devitrite (Ca3Na2Si6O16), Ca monovacancy, Wyckoff site 2i, x = 0.47, y = 0.62, z = 0.62
functional: r²SCAN with HSE06 band edges
unpaired electrons (charge +2): 0.00
unpaired electrons (charge +1): 1
unpaired electrons (charge 0): 0.00
unpaired electrons (charge -1): 1
unpaired electrons (charge -2): 0.00

Ga2CuAgTe2Se2 in C2, Se monovacancy
functional: r²SCAN+rVV10 with HSE06 band edges
unpaired electrons (charge 0): 0.00
unpaired electrons (charge -1): 1
unpaired electrons (charge -2): 0.00